First-principles data

r2SCAN+U run on FeNa₃O₃ (P2₁/c) finished: heat capacity Cv at 50 K = 22.4 J/(mol K), heat capacity Cv at 100 K = 70.0 J/(mol K), heat capacity Cv at 200 K = 123.2 J/(mol K), heat capacity Cv at 298 K = 145.6 J/(mol K), heat capacity Cv at 600 K = 165.9 J/(mol K), heat capacity Cv at 1000 K = 171.5 J/(mol K)
r2SCAN meta-GGA run on MnCo4Zn2 (Cmmm) finished: energy above hull (E_hull) = 86 meV per atom, atomization energy per atom = 3.59 eV per atom, DOS at EF = 0.69 per eV per atom, unenhanced Sommerfeld coefficient γ = 11.34 mJ/(mol K²), mass per unit volume = 8.02 g/cc
r2SCAN meta-GGA run on CHf₄Mg₂N (P3̄m1) finished: energy above hull (E_hull) = 75 meV per atom, atomization energy per atom = 5.89 eV per atom, DOS at EF = 0.45 per eV per atom, unenhanced Sommerfeld coefficient γ = 8.48 mJ/(mol K²), mass per unit volume = 9.23 g/cc, ΔEf with SOC = -0.737 eV per atom
r2SCAN+rVV10, harmonic, at constant volume run on BeO₂Zn (Pna2₁) finished: harmonic heat capacity CV at 298 K (r2SCAN) = 65.2 J/(mol K)
GGA-PBEsol run on B₄HfTa (P6/mmm) finished: lowest zone-center optical phonon frequency (negative if imaginary) = 146.6 1/cm, average linear CTE at 300 K = 5.091 ppm/K, thermodynamic Grüneisen parameter γth at 300 K = 1.543, isobaric heat capacity Cp at T = 300 K = 98.34 J/(mol K), absolute entropy at 298.15 K = 87.06 J/(mol K)
r2SCAN meta-GGA run on In₄Pd₄Sr₃ (Immm) finished: energy above hull (E_hull) = 13 meV per atom, atomization energy per atom = 3.56 eV per atom, DOS at EF = 0.42 per eV per atom, unenhanced Sommerfeld coefficient γ = 11.0 mJ/(mol K²), mass per unit volume = 7.24 g/cc
r2SCAN meta-GGA run on Nb₆TaTi₈ (R3̄) finished: energy above hull (E_hull) = 84 meV per atom, atomization energy per atom = 5.52 eV per atom, DOS at EF = 1.21 per eV per atom, unenhanced Sommerfeld coefficient γ = 42.8 mJ/(mol K²), mass per unit volume = 6.96 g/cc, ΔEf with SOC = 0.081 eV per atom
r2SCAN meta-GGA run on AlAu₆Cu₂ (C2/m) finished: energy above hull (E_hull) = 23 meV per atom, atomization energy per atom = 3.67 eV per atom, DOS at EF = 0.27 per eV per atom, unenhanced Sommerfeld coefficient γ = 5.76 mJ/(mol K²), mass per unit volume = 15.49 g/cc, ΔEf with SOC = -0.140 eV per atom
PET-OMAD-S (machine-learned potential) run on Mg₃SSe₂ (Immm) finished: lowest zone-center optical phonon frequency (negative if imaginary) = 101.6 1/cm, average linear CTE at 300 K = 19.15 ppm/K, thermodynamic Grüneisen parameter γth at 300 K = 1.878, isobaric heat capacity Cp at T = 300 K = 144.30 J/(mol K), absolute entropy at 298.15 K = 188.34 J/(mol K)
r2SCAN+U+rVV10 run on Co₃MnO₈ (R3̄m) finished: vibrational entropy S_vib at T = 50 K = 7 J/(mol K), vibrational entropy S_vib at T = 100 K = 28 J/(mol K), vibrational entropy S_vib at T = 200 K = 89 J/(mol K), vibrational entropy S_vib at T = 298 K = 157 J/(mol K), vibrational entropy S_vib at T = 600 K = 326 J/(mol K), vibrational entropy S_vib at T = 1000 K = 469 J/(mol K)
r2SCAN meta-GGA run on CoNb₂Ti₂ (I4/mmm) finished: energy above hull (E_hull) = 62 meV per atom, atomization energy per atom = 5.49 eV per atom, DOS at EF = 0.88 per eV per atom, unenhanced Sommerfeld coefficient γ = 10.35 mJ/(mol K²), mass per unit volume = 7.11 g/cc
r2SCAN meta-GGA run on AlNZr₆ (R3̄) finished: energy above hull (E_hull) = 96 meV per atom, atomization energy per atom = 5.90 eV per atom, DOS at EF = 0.87 per eV per atom, unenhanced Sommerfeld coefficient γ = 16.32 mJ/(mol K²), mass per unit volume = 6.10 g/cc
PBEsol+DMFT run on VPd3Se4 (P-43m) finished: linear specific heat coefficient γ = 34.752 mJ/(mol K²)
r2SCAN meta-GGA run on Au₂RuY₅ (Pbam) finished: energy above hull (E_hull) = 10 meV per atom, atomization energy per atom = 4.84 eV per atom, DOS at EF = 0.72 per eV per atom, unenhanced Sommerfeld coefficient γ = 13.60 mJ/(mol K²), mass per unit volume = 7.76 g/cc, ΔEf with SOC = -0.647 eV per atom
r2SCAN meta-GGA run on Heusler Ru2MnGa (Fm-3m) finished: heat capacity Cp at 300 K = 95.2 J/(mol K), specific heat (300 K) = 0.291 J/g·K, Cel = 1.6 J/(mol K)
r2SCAN+U+rVV10, harmonic run on beta-O₅V₂ (P2₁/m) finished: ω_upper/ω_lower of the lowest-lying phonon gap (r2SCAN+U, 1 if none) = 1.09, vibrational zero-point energy at the r2SCAN+U level = 79.1 meV per atom, vibrational contribution to the entropy at T = 298 K from r2SCAN with a Hubbard U correction = 117.6 J/(mol K); vs experimental value: O5V2 (Pmmn): standard entropy 131 J/(mol K) (298 K)